Crystal & Space group & Method & Remark & Result \\
\hline
SnP2Se6 & R3 & r2SCAN+rVV10 & - & magnetic moment 0.00 μB per formula unit \\
Li2AuCl3 & R-3m & r2SCAN+D4 & - & net moment per formula unit 0.00 μB \\
MoReSe4 & P-6m2 & rev-vdW-DF2 & - & magnetic moment 0.33 μB/formula unit \\
Na3ScNp2S6 & C2/m & DFT-r2SCAN & - & magnetic moment per formula unit 8.00 μB \\
KSb(PO4)2 & R-3 & DFT-r2SCAN & - & net moment 0.00 μB/formula unit \\
TiTaMo & I4mm & DFT-r2SCAN & - & total magnetic moment 0.00 μB/formula unit \\
Rb2Ce2Ti3O10 & Cmce & DFT-HSE06 & the magnetic order is undecided & total magnetic moment 0.00 μB/formula unit \\
VW6MnZn8Al16 & Pm & r2SCAN+rVV10 & - & net moment per formula unit 0.00 μB \\
GdRbO2 & R-3m & DFT-HSE06 & other calculations of this phase find no net moment & net magnetic moment 7.0 μB/formula unit \\
MgNi2O4 & I41/amd & r2SCAN+U & - & total magnetic moment 2.00 μB per formula unit \\
NiV & Pm-3m & optB88-vdW+SOC & another spin order may be lower & magnetic moment 1.28 μB per formula unit \\
MgCoTe4 & P21/c & DFT-PBE & another spin order may be lower & net moment per formula unit 0.95 μB \\
Mn4SeTe3 & P-6m2 & DFT-PBEsol & not the ground state & total magnetic moment 14.55 μB/formula unit \\
Fe5Si & P-62m & PBEsol+SOC & another spin order may be lower & magnetic moment 4.36 μB per formula unit \\
Sc2RhGa8 & P4/mmm & DFT-r2SCAN & - & magnetic moment 0.00 μB per formula unit \\
CeCoPt4Si & P4/mmm & DFT-r2SCAN & - & total spin moment per formula unit 0.00 μB \\
NaMnVO4 & Cc & r2SCAN+U & - & total spin moment 0.00 μB per formula unit \\
Eu3Mg4Y & P4/mmm & DFT-r2SCAN & another spin order may be lower & total magnetic moment 21.93 μB per formula unit \\
Rb2CaPbO4 & C2/m & DFT-r2SCAN & - & total spin moment per formula unit 0.00 μB \\
BiIn2Te4 & I4/m & r2SCAN+rVV10 & - & magnetic moment 0.00 μB per formula unit \\
V5Ge3 & I4/mcm & vdW-DF3-opt2 & - & net moment 0.00 μB/formula unit \\
Fe2AlB2 & P4/mbm & DFT-HSE06 & - & net magnetic moment per formula unit 3.02 μB \\
MnIr2Al4 & R-3m & optB88-vdW & - & total spin moment 3.15 μB/formula unit \\
RbLi2Re3O12 & R-3 & DFT-r2SCAN & - & total magnetic moment per formula unit 0.00 μB \\
La2NiGaO6 & P21/c & r2SCAN+U & - & total magnetic moment 1.0 μB/formula unit \\
LaI2 & I4/mmm & vdW-DF3-opt2 & - & net moment 0.00 μB/formula unit \\
UPt & Cmcm & WC & doubtful: a label or description may not fit the structure that was computed; other calculations of this phase find no net moment & total spin moment 0.87 μB/formula unit \\
SrInPuBr6 & P-31c & r2SCAN+U & - & total magnetic moment per formula unit 5.00 μB \\
1T-HfTe2 & P-3m1 & r2SCAN+rVV10 & - & magnetic moment 0.00 μB per formula unit \\
LuNbGe & P4/nmm & r2SCAN+rVV10 & the magnetic order is undecided & total magnetic moment 0.64 μB/formula unit \\
LiMg3Ga3 & C2/m & DFT-r2SCAN & - & total spin moment 0.00 μB/formula unit \\
Ba(OH)Br & Pnma & DFT-r2SCAN & - & total spin moment per formula unit 0.00 μB \\